DFT results

Calculations on Ge2PtS2Te2 (C2/m) with r2SCAN+rVV10 yield an energy above the convex hull of 98 meV per atom, a cohesive energy of the solid of 3.92 eV per atom, a crystal density of 6.61 g/cm3 and a formation energy with SOC of -0.284 eV per atom.

With r2SCAN+rVV10, we obtain for SOCl2 (thionyl chloride) (P21/c) a band gap pressure coefficient of -55.7 meV/GPa, a calculated ∂Eg/∂(ln V) of 0.53 eV, a calculated volume deformation potential of the minimum direct band gap of 0.58 eV and a hydrostatic bulk modulus of 9.5 GPa.